DFT results

rhombohedral Ge4As2Te7(0001) on top of orthorhombic Bi2S3(100)
functional: r²SCAN+rVV10
separation work: 0.271 J/m2
minimum distance across the interface d_min: 3.25 Å

fcc Al(111) on top of rhombohedral MgPSe3(0001), coincidence cell 2
functional: r²SCAN+rVV10
remark: this method failed a lab check: work of separation
separation work: 0.423 J/m2

cubic BaSe(100) on top of cubic Rb2TeCl6(100)
functional: r²SCAN+rVV10
separation work: 0.187 J/m2
minimum distance across the interface d_min: 3.52 Å
interfacial dipole shift: 0.395 eV

bcc Na(110) on top of hexagonal Nd(0001)
functional: r²SCAN+rVV10
separation work: 0.982 J/m2
minimum distance across the interface d_min: 3.50 Å
work function difference (Na minus Nd): -0.402 eV

cubic ScPd3(110) on top of B20 PdGa(110)
functional: r²SCAN+rVV10
separation work: 3.60 J/m2
minimum distance across the interface d_min: 2.46 Å
work function difference (ScPd3 minus PdGa): 0.106 eV

cubic BaS(100) on top of cubic ScN(100)
functional: r²SCAN+rVV10
separation work: 0.560 J/m2
minimum distance across the interface d_min: 2.91 Å
interfacial dipole shift: -0.782 eV

tetragonal SrO2(001) on top of tetragonal AgTaF6(001)
functional: r²SCAN+rVV10
separation work: 0.60 J/m2
minimum distance across the interface d_min: 2.37 Å
interfacial dipole shift: -0.41 eV

cubic AgCl(111) on top of rhombohedral Bi2Te3(0001)
functional: r²SCAN+rVV10
separation work: 0.43 J/m2
minimum distance across the interface d_min: 2.84 Å
interfacial dipole shift: 1.63 eV

trigonal Pd3P2S8(0001) on top of hexagonal MoTe2(0001)
functional: r²SCAN+rVV10
separation work: 0.111 J/m2
minimum distance across the interface d_min: 3.66 Å
interfacial dipole shift: 0.120 eV

cubic CrN(100) on top of cubic SiGe(110)
functional: r²SCAN+rVV10
separation work: 1.29 J/m2
minimum distance across the interface d_min: 2.49 Å
interfacial dipole shift: -1.09 eV

Al3Sc(111)/Al2O3(11−20) (corundum structure) interface
functional: r²SCAN+rVV10
remark: this method failed a lab check: a work of adhesion's change between two substrates
ideal work of separation (W_sep): 1.25 J/m2
W_ad (capped at 2γ_metal): 1.25 J/m2
contact angle θ: 100 degrees

InSe(0001) (P-6m2) on top of hexagonal GaS(0001)
functional: r²SCAN+rVV10
separation work: 0.199 J/m2
minimum distance across the interface d_min: 3.59 Å
interfacial dipole shift: 0.0711 eV